Simulation summary

Compound & Space group & Functional & Conventional cell volume (Z = 4) [Å³] \\
\hline
MgSn$_{2}$VO$_{6}$ & P$\bar{1}$, no. 2 & r²SCAN+U & 505.6 \\